Within r2SCAN with HSE06 band edges, a LaIr₂/ZnO (101̄0) Schottky junction (remark: this method failed its lab check) is found to have an electron barrier of -0.13 eV and a hole barrier of 2.63 eV.
HgPbCdMgSe₄ (I4̄, no. 82) was studied in DFT-LDA, where its energy of formation equals -0.54 eV/atom.
TiMgF₆ (P3̄1c, no. 163) was studied in HSE06 hybrid DFT, where its energy of formation equals -3.64 eV/atom.
As measured, unstrained Zn2GeO4 (hexagonal, R-3) has a refractive index of 1.802 (at 589 nm, along c). Within r2SCAN meta-GGA, Zn₂GeO₄ (Imma, no. 74) (on the lattice of Zn2SiO4) is found to have a lowest optical phonon at the zone centre (negative if imaginary) of 100.6 cm⁻¹, a mean electronic relative permittivity of 3.998 and a long-wavelength refractive index (mean over directions) of 2.000.